Computed values

glassy 33.3Al2O3-66.7GeO2 (mol%) by r2SCAN+rVV10 (remark: a learned potential made the glass) → vibrational contribution to the entropy at room temperature 1.92 k_B per atom, zero-point vibrational energy 84.5 meV atom⁻¹
amorphous In61Zn24W15 oxide by r2SCAN+rVV10 (remark: a learned potential made the glass) → vibrational contribution to the entropy at room temperature 2.72 k_B per atom, zero-point vibrational energy 62.5 meV atom⁻¹
a-Co62P24Y8Si6 by r²SCAN (remark: a learned potential made the glass) → vibrational contribution to the entropy at room temperature 3.18 k_B per atom, zero-point vibrational energy 44.0 meV atom⁻¹
glassy 35.1GeO2-17In2O3-33.9SnO2-14ZnO (mol%) by r2SCAN+rVV10 (remark: a learned potential made the glass) → vibrational contribution to the entropy at room temperature 2.45 k_B per atom, zero-point vibrational energy 69.0 meV atom⁻¹
glassy Al0.88Si0.12O1.213N0.231 by r2SCAN+rVV10 (remark: a learned potential made the glass) → vibrational contribution to the entropy at room temperature 1.53 k_B per atom, zero-point vibrational energy 94.0 meV atom⁻¹
amorphous Fe49Co27B24 by r²SCAN (remark: a learned potential made the glass) → vibrational contribution to the entropy at room temperature 2.87 k_B per atom, zero-point vibrational energy 51.1 meV atom⁻¹
glassy 44ZrO2-37GeO2-19HfO2 (mol%) by r2SCAN+rVV10 (remark: a learned potential made the glass) → vibrational contribution to the entropy at room temperature 2.29 k_B per atom, zero-point vibrational energy 72.1 meV atom⁻¹
glassy As22Se61Te17 by r2SCAN+rVV10 (remark: a learned potential made the glass) → vibrational contribution to the entropy at room temperature 5.35 k_B per atom, zero-point vibrational energy 23.5 meV atom⁻¹
glassy 55SiO2–25Na2O–11CaO–8MgO–1Al2O3 (mol%) by r2SCAN+rVV10 (remark: a learned potential made the glass; the cells have voids) → vibrational contribution to the entropy at room temperature 2.21 k_B per atom, zero-point vibrational energy 82.7 meV atom⁻¹
glassy 61ZrO2-39SrO (mol%) by r2SCAN+rVV10 (remark: a learned potential made the glass) → vibrational contribution to the entropy at room temperature 2.67 k_B per atom, zero-point vibrational energy 60.4 meV atom⁻¹
glassy Si0.66Zr0.19La0.15O1.065N0.573 by r2SCAN+rVV10 (remark: a learned potential made the glass) → vibrational contribution to the entropy at room temperature 1.84 k_B per atom, zero-point vibrational energy 92.3 meV atom⁻¹
amorphous Fe56B16Si16P12 by r²SCAN (remark: a learned potential made the glass) → vibrational contribution to the entropy at room temperature 2.80 k_B per atom, zero-point vibrational energy 52.8 meV atom⁻¹